DFT results

Q: What does a learned potential, on a structure that the potential relaxed and DFT didn't give for Mo2Os2N [#166]?
A: The volume by a learned potential, on a structure that it relaxed and DFT didn't is 12.61 Å³ per atom, the formation energy by a learned potential, on a structure that it relaxed and DFT didn't is -0.191 eV per atom and the energy above rivals by a learned potential, on a structure that it relaxed and DFT didn't is 23 meV per atom.